DFT results

Compound, Space group, Functional, Remark, Result
AcInSe₂, R-3m, PET-OMat-S (machine-learned potential), -, "unit cell volume (hexagonal axes, Z = 3) 414.7 Å³; volume per atom 34.56 Å³"
silicon carbide (SiC), P3m1, vdW-DF2, doubtful: it relaxed to a cell whose proportions differ from the given one's by over 8%, volume of the unit cell 78.57 Å³; number of formula units Z 3
Au₄In₇Pd, P-43m, GGA-PBEsol, -, unit cell volume (Z = 1) 269.3 Å³; volume per atom 22.44 Å³
KAlHfTiO₆, F-43m, GGA-PBEsol, -, cell volume V 495.8 Å³; number of atoms in the cell 40
cadmium hafnate (CdHfO₃), C2/m, GGA-PBE, -, cell volume V 282.9 Å³; number of formula units Z 4; volume per atom 14.15 Å³
BaZn₂N₂, P-3m1, HSE, -, unit-cell volume 73.43 Å³; number of atoms in the cell 5
SnGeSSe3, Pm, r2SCAN+D3(BJ), -, cell volume V 142.2 Å³; number of atoms in the cell 6; volume per atom 23.70 Å³
ScAl2P3, Cmc21, r2SCANh, -, unit cell volume (24 atoms) 530.9 Å³
NiPdF₄, P-42₁m, r²SCAN, -, unit cell volume 149.8 Å³; number of atoms in the cell 12; volume per atom 12.48 Å³
ScAl₅N₆, C2/m, r²SCAN, -, cell volume V 211.3 Å³; number of atoms in the cell 24
V₈Ge, I4/mmm, HSE, -, unit cell volume (18 atoms) 237.5 Å³
ordered NaBa₀.₅Sr₀.₂₅Ca₀.₂₅Bi, C2/m, GGA-PBEsol, -, cell volume 790.5 Å³; number of atoms in the cell 24